Within optPBE-vdW, B1 beryllia is found to have a volume of the conventional unit cell (8 atoms) of 49.02 Å³.
Ti₂AsTe₂ (R3̄m) was studied in r2SCAN, where its volume of the unit cell (hexagonal axes, Z = 3) equals 358.9 Å³.
AlCaCsF₆ (F4̄3m) was studied in r2SCAN0, where its volume of the conventional unit cell equals 564.5 Å³, its number of formula units Z equals 4 and its volume per atom equals 15.68 Å³.
Hf4ZnN2 (Cmcm) was studied in r2SCAN, where its conventional cell volume equals 416.4 Å³, its number of atoms in the cell equals 28 and its volume per atom equals 14.87 Å³.
TaMoC (P31m) was studied in r2SCAN, where its conventional cell volume equals 117.6 Å³ and its number of formula units Z equals 3.
BSBr (Cc) was studied in r2SCAN+D4, where its unit cell volume equals 290.9 Å³ and its number of atoms in the cell equals 12.
C12H11FeNO5S (P-1) was studied in r2SCAN+rVV10, where its volume of the unit cell (Z = 2) equals 626.8 Å³.
Within PBE, AlScN₂ (P3m1) is found to have a cell volume V of 150.4 Å³ and a number of atoms in the cell of 12.
Within PBE0, ZnPbP2 (I-42d) is found to have a volume of the unit cell of 382.2 Å³, a number of formula units Z of 4 and a volume per atom of 23.89 Å³.
Within PBE, rock-salt PbSe (Fm-3m) is found to have a unit cell volume of 239.3 Å³ and a number of formula units Z of 4.
Within PET-MAD-S 1.6+D3(BJ) (machine-learned potential), RbMg4Sb3 (P4/mmm) is found to have a cell volume (8 atoms) of 240.7 Å³.
Within HSE06, Ca₄K₂RbCsSb₄ (I4mm) is found to have a unit cell volume of 986.7 Å³ and a number of atoms in the cell of 24.
AlCuNi (P3m1) was studied in LDA, where its unit cell volume equals 34.82 Å³ and its number of atoms in the cell equals 3.
SnSr₃ (P6₃/m) was studied in r2SCAN, where its cell volume equals 319.7 Å³ and its number of atoms in the cell equals 8.
CdI2-type magnesium iodide was studied in LDA, where its conventional cell volume equals 97.79 Å³ and its number of formula units Z equals 1.
LaSc₃C (Pm3̄m) was studied in MACE-MPA-0 (machine-learned potential), where its cell volume V equals 108.6 Å³ and its number of formula units Z equals 1.